Computed values

| crystal | space group | system | method | remark | result |
|---|---|---|---|---|---|
| Cs2SnCl5Br | I4mm | - | DFT (LDA) | - | theoretical lowest direct band-gap energy E_dir 2.078 eV |
| Sc2HfVO6 | No. 146 | - | r2SCAN+U | - | bulk modulus B 182 GPa |
| Ca2Rh5InSi2 | No. 127 | - | DFT-r2SCAN | - | unscreened free-carrier plasma energy ħω_p 3.09 eV; unscreened plasma energy (minimum over polarisation directions) 2.25 eV; first (lowest) plasmon energy 12.96 eV; plasmonic quality factor −ε1/ε2 at 633 nm 0.18; solar absorptance at zero transmittance 46 %; daylight transmittance of a 10 nm film 30 % |
| SrIr3Sn2 | No. 191 | - | DFT-r2SCAN | - | g(EF) 0.40 per eV per atom |
| Ba3B2S6 | C2/m | - | r2SCAN+rVV10 | - | shortest B–S distance 1.81 Å; shortest Ba–S distance 3.08 Å |
| NaAlMo2O8 | No. 15 | - | DFT-r2SCAN | - | percentage lattice strain Δa/a at 1% volume dilatation 0.08; relative change in lattice constant b (%) for a volume expansion of 1% 0.24; percentage change in lattice constant c for a volume change of 1% 0.68 |
| TiPd7 | No. 139 | ε_biax = -1.2% in the (100) plane | EAM (force field) | - | volume per atom 15.1 Å³/atom |
| CdHg2Te3 | No. 119 | (100) face, 9.2-Å-thick slab | HLE17 | - | surface IP 6.42 eV |
| L10 NbIr(101) on an orthorhombic GeSe(100) substrate | - | - | r2SCAN+rVV10 | - | shortest distance across the interface 2.40 Å; interfacial dipole shift 0.263 eV |
| CrPt6Al | P4/mmm | - | DFT-r2SCAN | - | unscreened free-carrier plasma energy ħω_p 4.70 eV; unscreened plasma energy (minimum over polarisation directions) 4.42 eV; first (lowest) plasmon energy 22.03 eV; plasmonic quality factor −ε1/ε2 at 633 nm 0.02; solar absorptance at zero transmittance 36 %; daylight transmittance of a 10 nm film 16 % |
| CeZnSbO | No. 129 | absolute temperature 300 K | DFT-r2SCAN | - | lattice contribution to the thermal conductivity parallel to a 3.1 W/m·K; LTC along the b-axis 3.1 W/m·K; κph ∥ c 1.0 W/m·K |
| ThSe2Br2 | No. 12 | - | r2SCAN+rVV10 | - | hole DOS effective mass 6.9 mₑ; hole effective density of states (Nv) at 300 K 4.5e+20 per cm³; energy offset between the first and second valence bands 0.39 eV |
| BaCa5Te6 | No. 12 | tellurium-site nitrogen, Wyckoff 8j, (x, y, z) = (0.24, 0.33, 0.74), defect E_f minimized over growth conditions | r2SCAN+rVV10 with HSE06 band edges | further charges may be stable | formation energy with the Fermi level at midgap 2.15 eV |
| Na2PbRh2O6 | No. 12 | - | DFT-r2SCAN | - | O 2p PDOS per atom integrated over occupied states 4.9; O 2p-band center vs. VBM (occupied states) -3.75 eV |
| W2RuPt | No. 123 | - | PET-OMat-S (machine-learned potential) | without LO-TO splitting | highest-frequency Γ mode without LO–TO splitting 206 cm⁻¹ |
| Ce2(CN2)NCl | Cmmm | - | DFT-r2SCAN | - | hole effective density of states (Nv) at 300 K 6e+20 per cm³; VB1–VB2 splitting in the spin channel of the VBM 0.03 eV; splitting between the highest spin-up and highest spin-down valence states 1.96 eV |